| formula | symmetry | method | remark | result |
|---|---|---|---|---|
| BeAg2PbTe4 | I-42m | DFT (r2SCAN) | - | unit cell volume 498.4 Å³; number of atoms in the cell 16 |
| trigonal In2 N1 Ti2 | P$\bar{3}$m1 | DFT (r2SCAN) | - | unit cell volume (Z = 1) 81.75 Å³ |
| CaFeOSe | Pnma | DFT (r2SCAN) | - | unit cell volume (16 atoms) 300.6 Å³ |
| CaZnSn | P63mc | DFT (PBEsol) | - | unit cell volume (Z = 2) 136.9 Å³; volume per atom 22.82 Å³ |
| tetragonal Bi1 Hf2 K1 O6 | P4/mmm | DFT (PBEsol) | doubtful | unit cell volume (Z = 1) 137.5 Å³ |
| tetragonal Ga4 Ir1 Sc5 | P4/mmm | DFT (r2SCAN) | - | unit cell volume 182.1 Å³; number of formula units Z 1 |
| almandine garnet Fe$_{3}$Al$_{2}$Si$_{3}$O$_{12}$ | - | MS2 | - | unit cell volume 1525 Å³; number of formula units Z 8; volume per atom 9.530 Å³ |
| monoclinic Al1 Li1 O8 S2 | C2 | DFT (r2SCAN) | - | unit cell volume (Z = 2) 325.4 Å³ |